Calculated properties

Crystal	Space group	Case	Functional	Remark	Result
Rb2Mg2TeO6	C2/m	-	DFT (r2SCAN)	-	mean Bader charge (Rb) 0.86 e; mean Bader charge (Mg) 1.75 e; mean Bader charge (Te) 3.34 e; mean Bader charge (O) -1.43 e
Mg2Pb3S5	C2/m	Bi replacing Pb (Bi_Pb) (site 1 of 2), 1-in-12 replacement	TPSSh	-	calculated gap between filled and empty levels 0.000 eV
Co5Si	P4/mmm	-	DFT (r2SCAN)	-	permittivity at 633 nm (ε1) -4.2; permittivity at 633 nm (ε2) 21
MgCdSi2As4	I-4	-	DFT (r2SCAN)	-	bulk modulus 68 GPa
Tl2MnF5·H2O	Cmcm	-	r2SCAN+U+rVV10	-	shear modulus 14.2 GPa; Young's modulus 37.6 GPa; Poisson ratio 0.32; density 6.33 g/cm³; hydrostatic bulk modulus 32.8 GPa; universal anisotropy index 1.6
zavaritskite (BiOF)	-	-	DFT (r2SCAN)	-	mean Bader charge (Bi) 2.06 e; mean Bader charge (O) -1.23 e; mean Bader charge (F) -0.83 e
GeSb	C2/m	T = 600 K	r2SCAN+rVV10	-	frequency below which heat is carried (50%) 38 cm-1; frequency below which heat is carried (90%) 77 cm-1
WPt2Co	Cmcm	at 2 GPa	DFT-PBEsol	-	lattice constant a 5.325 Å; lattice constant b 9.447 Å; lattice constant c 4.376 Å; density 19.10 g/cm³; mean distance to the nearest neighbour 2.625 Å; shortest distance from W to its first shell of neighbours 2.625 Å
AgP2HS6	C2/c	-	DFT (r2SCAN)	-	nearest neighbours (H–S) 1.66 Å; nearest neighbours (P–S) 1.94 Å; nearest neighbours (Ag–S) 2.56 Å
Os3Pd4	C2/m	-	DFT-PBEsol	-	density of states within about 0.2 eV of the Fermi level 0.993 states/eV per atom; shear modulus (Hill average) 139.2 GPa; Young's modulus (Hill average) 358.4 GPa; Poisson's ratio (Hill average) 0.288; longitudinal speed of sound in a polycrystal 5.300 km/s; transverse speed of sound in a polycrystal 2.893 km/s
Ag2PbAuCl6	P-1	-	hybrid DFT (HSE06)	-	calculated least direct gap 1.57 eV; calculated band gap with spin-orbit coupling 1.51 eV
MgSe/ZnSe on ZnSe0.75Te0.25(001)	-	-	HSE06 + spin-orbit coupling	-	electron barrier from the first layer into the second -0.443 eV; hole barrier from the first layer into the second -0.907 eV; calculated first layer's gap 3.54 eV; calculated second layer's gap 2.19 eV
SrGa3Al	I4mm	-	DFT (r2SCAN)	metallic, and in good metals electrons carry most of the heat	electronic thermal conductivity by Wiedemann Franz at 300 K (PBEsol) 38 W/(m K); bulk over shear modulus 2.11; longitudinal sound speed 4.31 km/s; transverse sound speed 2.32 km/s; mean sound speed 2.59 km/s; Debye temperature 279 K; minimum lattice thermal conductivity 0.65 W/(m K)
CsTlBr4	P212121	-	r2SCAN+rVV10	-	band centre from the valence band top (filled shells, Br 4p) -1.18 eV
MgCuP(11-20) surface	P63mc	7.9 Å thick	r2SCAN+rVV10	-	surface energy 1.11 J/m2
Sc6Ni2Ga	Immm	-	DFT (r2SCAN)	-	formation energy -0.42 eV/atom
Mo2SeS3	P3m1	N replacing Se (N_Se), optimal growth conditions for forming the defect	r2SCAN+rVV10 with HSE06 band edges	-	formation energy with Fermi level at valence band top (charge 0) 1.39 eV; formation energy with Fermi level at valence band top (charge -1) 1.68 eV
LaNiAuSn2	P4/nmm	-	DFT (r2SCAN)	-	reflectance (450 nm) 43 %; reflectance (550 nm) 51 %; reflectance (633 nm) 50 %; reflectance (650 nm) 51 %
tetragonal Si3Ge(112) [diamond structure (110)] covered by cubic MgPd(110)	-	-	r2SCAN+rVV10	-	shortest distance across 2.40 Å; interface dipole -0.756 eV
Ce3AmZr4O14	R-3m	-	r2SCAN+U	One compound that might be among its lowest competing phases, Ce5Am11O24 (structure by analogy, space group P1, with 40 atoms in its primitive cell), went uncalculated, so the energy above the hull may be too low	energy above hull 0.0 meV/atom
InSbO3	R-3	-	vdW-DF-cx	-	density 5.42 g/cm³; energy above competing phases 252 meV/atom
Ag2ZnGeSe4	I-4	Ge on Zn's site, in the growth that favours it most	r2SCAN with HSE06 band edges	further charges may be stable	formation energy with Fermi level at valence band top (charge +2) -0.49 eV; formation energy with Fermi level at valence band top (charge +1) 0.13 eV; formation energy with Fermi level at valence band top (charge 0) 0.75 eV
CaHfV2O8	I-4m2	-	DFT (r2SCAN)	signs depend on the cell's orientation	piezoelectric stress coefficient (e15) 0.01 C/m²; piezoelectric stress coefficient (e31) -0.22 C/m²
Cu2HgIn2Se3S2	Cm	-	hybrid DFT (HSE06)	-	formation energy -0.54 eV/atom
AgCd3(CO3)4	C2	-	DFT (r2SCAN)	-	volume 12.0 Å³/atom
LiPdP	F-43m	fixed CuPdP cell	SCAN	-	density of states within about 0.2 eV of the Fermi level 0.489 states/eV per atom; mean Fermi velocity 7.619 10⁵ m/s
Sc6AuGa5	Cmmm	-	DFT (r2SCAN)	-	volume 18.9 Å³/atom
LiMn2SbO6	R3	-	r2SCAN+U	-	net spin moment (with spin-orbit coupling) 8.00 μB per formula unit
YOF	P21/c	interstitial O, in the growth that favours it most	r2SCAN with HSE06 band edges	-	formation energy with Fermi level in mid gap 0.07 eV
La2NiGeO6	C2/m	-	hybrid DFT (HSE06)	-	sizes of the largest moments within atomic spheres (Ni) 1.71 μB
SrIn2Ag3	P6/mmm	-	MACE-MPA-0 (machine-learned potential)	without LO-TO splitting	highest zone-center phonon frequency 148 cm-1
Rb2CdNp3O12	P-1	-	r2SCAN+U	-	energy above hull 71 meV/atom; density 5.87 g/cm³